Formula, Symmetry, Method, Real part of the relative permittivity at 633 nm, ε″(633 nm)
BaCuAuSn2, I-4m2, r2SCAN meta-GGA, 3.6, 15
Ca₅Mg₃, I4/mcm, r2SCAN meta-GGA, -11, 3.6
TaNbV2Ni2, Amm2, r2SCAN meta-GGA, -2.6, 29
BaAuSi, P213, r2SCAN meta-GGA, 5.8, 13
CaPtSn₂, P2₁/m, r2SCAN meta-GGA, 2.4, 13
RuPtGaAl, Pmmm, r2SCAN meta-GGA, 6.6, 18
MgHf₂Pd₂, P4/mbm, r2SCAN meta-GGA, -0.34, 18
Zr12TiIn3, P4/mmm, r2SCAN meta-GGA, -4.6, 22